- ScMgAuGa (F-43m): DFT (r2SCAN) formation energy -0.64 eV per atom
- Na$_3$K$_2$CsCl$_6$ (C2/m): r2SCAN+rVV10 formation energy -2.17 eV per atom
- orthorhombic PdSi: MACE-MPA-0 (machine-learned potential) formation energy -0.55 eV per atom [experiment: formation enthalpy = -57.8 kJ/mol]
- LuLaSi$_2$O$_7$ (C2): MACE-MPA-0 (machine-learned potential) formation energy -3.41 eV per atom
- Al$_3$TiHf$_3$ (P6mm): DFT (r2SCAN) formation energy -0.46 eV per atom
- PtCa$_2$P$_2$ (C2/m): DFT (r2SCAN) formation energy -1.23 eV per atom
- CaLaAgF6 (P-6): DFT (r2SCAN) formation energy -3.66 eV per atom
- PbSn$_2$GeSe$_2$Te$_2$ (Pm): DFT (r2SCAN) (remark: doubtful: it includes the strain energy of another functional's geometry) formation energy -0.31 eV per atom
- AlIn$_3$N$_3$As (Pmm2): vdW-DF3-opt1 formation energy -0.19 eV per atom
- ZnSr$_2$GeN (P2$_1$/m): DFT (r2SCAN) formation energy -0.65 eV per atom
- Ni$_8$P (I4/mmm): DFT (r2SCAN) formation energy -0.10 eV per atom
- Al$_3$NiHf$_2$ (R$\bar{3}$m): DFT-PBEsol formation energy -0.54 eV per atom
- Sb$_2$O$_6$C$_2$ (C2/m): r2SCAN+U+rVV10 formation energy -1.29 eV per atom
- LiNa$_3$Sb$_2$S$_6$ (C2/m): DFT (r2SCAN) formation energy -0.85 eV per atom
- AlSbTeO$_6$ (P312): r2SCAN+D4 formation energy -1.82 eV per atom
- LaTiO3 (P3m1): revTPSS (remark: doubtful: it includes the strain energy of another functional's geometry) formation energy -2.90 eV per atom
- Li$_5$Na$_3$Br$_8$ (R$\bar{3}$m): DFT (r2SCAN) formation energy -1.75 eV per atom
- Mg$_2$CaS$_3$ (Immm): DFT-PBEsol formation energy -1.71 eV per atom
- BiAg$_2$GeO$_5$ (P2$_1$/c): r2SCAN+rVV10 formation energy -1.00 eV per atom
- Al$_2$Ag$_2$STe$_3$ (Pc), P1 order with 42% unlike pairs: DFT-PBEsol formation energy -0.38 eV per atom
- SnAg$_8$ (I4/mmm): PET-OMat-S (machine-learned potential) formation energy -0.01 eV per atom
- Ac2TiP2N6 (R-3m): DFT (r2SCAN) formation energy -1.37 eV per atom
- NbMoNi6 (P-6m2), 1 + 1 superlattice: DFT (LDA) (remark: doubtful: it includes the strain energy of another functional's geometry) formation energy -0.21 eV per atom
- Al$_6$ZrY$_2$ (P6/mmm): hybrid DFT (HSE06) (remark: doubtful: it includes the strain energy of another functional's geometry) formation energy -0.54 eV per atom
- Co3Zn5 (Cmmm): DFT (r2SCAN) formation energy 0.00 eV per atom
- CuPt$_3$ (P4/mmm): rev-vdW-DF2 formation energy -0.06 eV per atom
- Re$_2$Y$_5$O$_{12}$ (C2/m): DFT (r2SCAN) formation energy -3.18 eV per atom
- AgZr$_2$ (I4/mmm): vdW-DF-cx formation energy -0.13 eV per atom
- Pt$_2$RhMo$_3$ (P3m1): DFT (r2SCAN) formation energy 0.03 eV per atom
- Mo2GaC (P-6m2): DFT (r2SCAN) formation energy -0.06 eV per atom
- InNi$_2$SbO$_6$ (R3): r2SCAN+U formation energy -1.58 eV per atom
- Mn2ZnGa (P4/mmm): RPA@PBEsol (remark: doubtful: it includes the strain energy of another functional's geometry) formation energy -0.13 eV per atom